Computed values

In experiments on unstrained Co (P63/mmc), the ordered moment is 1.72 μB (for Co, 0 K, neutron diffraction). Calculations on α-Co (space group P63/mmc, hexagonal) (sheared by +1.5% between the [1-100] and [0001] axes) with PBEsol+SOC yield an electronic DOS in a window of about ±0.2 eV centered on the Fermi energy of 0.867 states/eV per atom, a maximum atom-resolved spin moment of 1.582 Bohr magnetons and a maximum on-site orbital magnetic moment (absolute value) of 0.067 Bohr magnetons.
With r2SCAN+U shifted to the HSE06 gap, we obtain for UMgKBr6 (space group P-31c, trigonal) an ordinary refractive index at 589 nm of 1.83 and an index of refraction for c-polarized light (589 nm) of 1.78.
Calculations on AlAgSe2 (space group P42/m, tetragonal) (temperature: 300 K) with r2SCAN+rVV10 yield a lattice thermal conductivity along the a axis of 1.0 W/m-K, a b-axis lattice thermal conductivity of 1.0 W/m-K and a c-axis lattice thermal conductivity of 3.8 W/m-K.
With r2SCAN+U, we obtain for Mn2La2O7 (space group Fd-3m, cubic) an average QTAIM charge of La of 2.14 e, an average QTAIM charge of Mn of 2.02 e and an average QTAIM charge of O of -1.19 e.
Calculations on the In5Pd7 (101) surface (space group C2/m, monoclinic) with r2SCAN meta-GGA yield a specific surface energy of 0.8 J m⁻².
With r2SCAN meta-GGA, we obtain for RbZn2BO3Br2 (space group R32, rhombohedral) (temperature: 300 K) a size of cubic forces relative to harmonic forces in per cent for classical thermal motion of 18.
Calculations on TiSc2N3 (space group I4/mmm, tetragonal) with r2SCAN with the coupling to phonons yield a r2SCAN Sommerfeld coefficient of 4.55 mJ/(mol K²).
With r2SCAN with HSE06 band edges, we obtain for a vacancy on the O sublattice in WSc2O6 (space group P42/mnm, tetragonal) (Wyckoff position 4f (0.29, 0.29, 0)) (remark: further charges may be stable) an emission linewidth at 300 K for hole capture by the +1 charge state of 0.67 eV.
With r2SCAN meta-GGA, we obtain for Cu3BiSe4 (space group I-42m, tetragonal) a superconducting critical temperature Tc at μ* = 0.10 of 0.38 K and a superconducting critical temperature Tc at μ* = 0.16 of 0.00 K.
With r2SCAN+U+rVV10, we obtain for CsV(C2O4)2·6H2O (space group C2/m, monoclinic) a size of the V NMR quadrupolar coupling CQ of 10.5 MHz, a highest V NQR frequency of 2.11 MHz, a principal EFG component Vzz at the C site of 3.73 ×10²¹ V/m² and a C-site field-gradient asymmetry parameter of 0.49.
Calculations on Cu2N2C2SO (space group Pm, monoclinic) with rVV10 yield a computed bandgap of 1.9 eV.
With r2SCAN+rVV10, we obtain for NbAs (101) grown on ε-GaSe (0001) a d_min (film–substrate) of 2.87 Å and an interface dipole Δ of 0.44 eV.
Calculations on GaAs with r2SCAN meta-GGA yield a specific heat c at T = 300 K of 0.322 J g⁻¹ K⁻¹.
With HSE06 with spin–orbit coupling, we obtain for In0.125Al0.1875Ga0.6875P/GaAs0.4375P0.5625 on AlAs0.125P0.875(001) a conduction-band edge of GaAs0.4375P0.5625 above that of In0.125Al0.1875Ga0.6875P of 0.138 eV, a valence-band edge of In0.125Al0.1875Ga0.6875P above that of GaAs0.4375P0.5625 of -0.382 eV, a computed band gap of In0.125Al0.1875Ga0.6875P of 2.21 eV and a computed band gap of GaAs0.4375P0.5625 of 1.96 eV.
With HSE06 hybrid DFT, we obtain for OsHgLa2O8 (space group C2/m, monoclinic) a computed minimum direct band gap of 2.09 eV, a computed electronic band gap Eg with SOC included of 1.85 eV and a computed minimum direct band gap with spin-orbit coupling of 2.00 eV.
With DFT (PBEsol), we obtain for a neutral Sr interstitial in Sr2Au (space group Pnnm) (24-atom cell) an electronic DOS in a window of about ±0.4 eV centered on the Fermi energy of 0.736 states/eV per atom.
Calculations on Ag2Rb2SeTe (space group P-6m2, hexagonal) (-1% biaxial strain parallel to (10-10)) with HSE06 hybrid DFT yield a unit cell dimension c of 10.12 Å, a calculated density of 5.078 g/cm³, a mean distance to the closest neighbouring atom of 3.020 Å, a smallest first-neighbour distance of selenium of 2.711 Å, a distance from selenium to the furthest atom in its first coordination sphere of 2.730 Å and a lattice strain Δd/d0 of the (10-10) planes of 0.590 %.
Calculations on MoAlO3 (space group R3m, rhombohedral) with r2SCAN+U yield a maximum on-site magnetic moment of 1.77 Bohr magnetons, a magnetisation μ0M of 0.00 T and an energy by which FM order is favored over the best competing order of -97 meV per magnetic atom.
Calculations on Sc15RbO4 (space group P-6m2, hexagonal) with r2SCAN meta-GGA yield a K0 of 69 GPa.
With DFT (PBEsol), we obtain for Cs2SeI6 (space group Fm-3m, cubic) a lowest zone-centre optic mode frequency (negative when imaginary) of 21.93 cm⁻¹ and a birefringence Δn (ne − no) of 0.000.
With r2SCAN+rVV10, we obtain for Rb2HgC4N4 (space group Fd-3m, cubic) a rate of change of the band gap with pressure of -46.1 meV/GPa, a computed bandgap volume deformation potential αV of 0.80 eV, a computed volume deformation potential of the minimum direct band gap of 0.90 eV and a bulk modulus (K) of 17.4 GPa.
Calculations on Ag2HfF7 (space group C2/c) with r2SCAN meta-GGA yield an absolute difference between majority- and minority-spin VBM energies of 0.16 eV and an energy of the other spin channel's band edge above the conduction band minimum of 3.45 eV.
Calculations on the CuPt4La2Si3 (112) surface (space group P-4m2, tetragonal) (outermost layer PtSi, subsurface La2Pt2CuSi) with r2SCAN meta-GGA yield a work function φ of 3.8 eV.
With r2SCAN meta-GGA, we obtain for Mg23La6Se (space group Fm-3m, cubic) a modulus of rigidity (G) of 23.9 GPa, a Young's modulus of 60.0 GPa, a Poisson ratio of 0.26, a calculated density of 3.12 g/cm³, a bulk modulus (K) of 40.9 GPa and an elastic anisotropy (universal index) of 0.71.
Calculations on Ti3S2Se4 (space group P3m1, trigonal) (-1% biaxial strain parallel to (0001)) with HSE06+D3(BJ) yield a cell volume per atom of 19 Å³ per atom.
Calculations on VNb4MgO12 (space group P1, triclinic) with r2SCAN+U shifted to the HSE06 gap yield a static refractive index n(0) of 2.45, a high-frequency dielectric constant ε∞ of 6.00, a refractive index n (λ = 589 nm) of 2.36, a birefringence Δn at long wavelengths of 0.219, a birefringence Δn at 589 nm of 0.580 and a threshold energy for direct absorption of 1 per micrometer of 1.53 eV.
With r2SCAN's bands fitted to HSE06's (with spin-orbit coupling), we obtain for CsNa3Ga4Sb16 (space group Pm) (temperature: 600, bands: hse06, carriers: electrons, doping: 19) an E_CBM − E_VBM of the bands used (HSE06+SOC) of 0.63 eV.
With r2SCAN meta-GGA, we obtain for Cu2Pd8Zr (space group C2/m, monoclinic) a bulk resistivity times mean free path along the axis where the product is largest of 24.6 ×10⁻¹⁶ Ω m².
With r2SCAN+rVV10, we obtain for TcRb2I2Cl4 (space group I4/mmm, tetragonal) a principal EFG component Vzz at the Cl site of 13.9 ×10²¹ V/m², a Cl-site field-gradient asymmetry parameter of 0.04, a size of the Cl NMR quadrupolar coupling CQ of 27.4 MHz and a highest Cl NQR frequency of 13.7 MHz.
With r2SCAN meta-GGA, we obtain for Co2Sn3S3 (space group R-3) a K0 of 99 GPa.
Calculations on TiRbSbO4 (space group P21/m, monoclinic) with r2SCAN meta-GGA yield a cell volume per atom of 19 Å³ per atom.
Calculations on glassy La0.78Ti0.22Ox with r2SCAN with HSE06's shift (remark: a learned potential made the glass) yield a computed Tauc gap of 4.707 eV and a n(633 nm) of 2.095.